Crystal  Space group  Method  Result
In3Sc12Sn  P4/mmm  DFT-r2SCAN  number of 3d electrons per scandium atom in filled states 1.8; DOS-weighted average of E − EF over occupied Sc 3d states -1.11 eV; number of 5s electrons per indium atom in filled states 1.2; DOS-weighted average of E − EF over occupied In 5s states -5.91 eV; number of 5p electrons per indium atom in filled states 2.9; DOS-weighted average of E − EF over occupied In 5p states -1.93 eV
FO3Ti2  Pmn2_1  r2SCAN+U  number of 3d electrons per titanium atom in filled states 2.0; DOS-weighted average of E − EF over occupied Ti 3d states -5.04 eV; number of 2p electrons per oxygen atom in filled states 4.9; DOS-weighted average of E − EF over occupied O 2p states -5.26 eV; number of 2p electrons per fluorine atom in filled states 5.6; DOS-weighted average of E − EF over occupied F 2p states -7.36 eV
O12P4Sb  P2_1  DFT-r2SCAN  number of 2p electrons per oxygen atom in filled states 4.8; occupied O 2p band centre relative to the VBM -4.49 eV
Cu2O2Pb  C2/c  DFT-r2SCAN  number of 6s electrons per lead atom in filled states 1.7; occupied Pb 6s band centre relative to the VBM -7.00 eV; number of 6p electrons per lead atom in filled states 1.2; occupied Pb 6p band centre relative to the VBM -4.09 eV; number of 3d electrons per copper atom in filled states 9.6; occupied Cu 3d band centre relative to the VBM -1.71 eV
La2MnNi9  Cmmm  DFT-r2SCAN  number of 5d electrons per lanthanum atom in filled states 2.6; DOS-weighted average of E − EF over occupied La 5d states -2.81 eV; number of 4f electrons per lanthanum atom in filled states 0.3; DOS-weighted average of E − EF over occupied La 4f states -1.80 eV; number of 3d electrons per manganese atom in filled states 5.6; DOS-weighted average of E − EF over occupied Mn 3d states -2.84 eV
FeRh2Se4  Cm  DFT-r2SCAN  number of 3d electrons per iron atom in filled states 6.5; DOS-weighted average of E − EF over occupied Fe 3d states -3.07 eV; number of 4d electrons per rhodium atom in filled states 8.0; DOS-weighted average of E − EF over occupied Rh 4d states -2.94 eV; number of 4p electrons per selenium atom in filled states 4.4; DOS-weighted average of E − EF over occupied Se 4p states -4.12 eV
In2PdPt  P4/mmm  DFT-r2SCAN  number of 4d electrons per palladium atom in filled states 9.4; DOS-weighted average of E − EF over occupied Pd 4d states -3.35 eV; number of 5d electrons per platinum atom in filled states 9.1; DOS-weighted average of E − EF over occupied Pt 5d states -3.46 eV; number of 5s electrons per indium atom in filled states 1.0; DOS-weighted average of E − EF over occupied In 5s states -7.04 eV
Se2Sn3Te  Immm  r2SCAN+rVV10  number of 5s electrons per tin atom in filled states 1.9; DOS-weighted average of E − EF over occupied Sn 5s states -6.51 eV; number of 5p electrons per tin atom in filled states 1.8; number of 5s electrons per tellurium atom in filled states 1.8; DOS-weighted average of E − EF over occupied Te 5s states -11.87 eV; number of 5p electrons per tellurium atom in filled states 4.3
BCaPdPt2  P4/mmm  DFT-r2SCAN  number of 4d electrons per palladium atom in filled states 9.4; DOS-weighted average of E − EF over occupied Pd 4d states -3.23 eV; number of 5d electrons per platinum atom in filled states 9.0; DOS-weighted average of E − EF over occupied Pt 5d states -3.94 eV; number of 2p electrons per boron atom in filled states 2.7; DOS-weighted average of E − EF over occupied B 2p states -5.19 eV
In3Sn2Sr2  C2/m  DFT-r2SCAN  number of 5s electrons per indium atom in filled states 1.3; DOS-weighted average of E − EF over occupied In 5s states -5.28 eV; number of 5p electrons per indium atom in filled states 2.2; DOS-weighted average of E − EF over occupied In 5p states -2.78 eV; number of 5s electrons per tin atom in filled states 1.5; DOS-weighted average of E − EF over occupied Sn 5s states -7.19 eV
Ce2F12Rb5  C2/m  r2SCAN+U  number of 4p electrons per rubidium atom in filled states 6.0; DOS-weighted average of E − EF over occupied Rb 4p states -10.44 eV; number of 5d electrons per cerium atom in filled states 1.1; DOS-weighted average of E − EF over occupied Ce 5d states -5.09 eV; number of 4f electrons per cerium atom in filled states 0.8; DOS-weighted average of E − EF over occupied Ce 4f states -1.83 eV
Hf2In3Ir2Zr  Amm2  DFT-r2SCAN  number of 5d electrons per hafnium atom in filled states 3.0; DOS-weighted average of E − EF over occupied Hf 5d states -2.95 eV; number of 4d electrons per zirconium atom in filled states 3.0; DOS-weighted average of E − EF over occupied Zr 4d states -2.75 eV; number of 5d electrons per iridium atom in filled states 8.0; DOS-weighted average of E − EF over occupied Ir 5d states -3.34 eV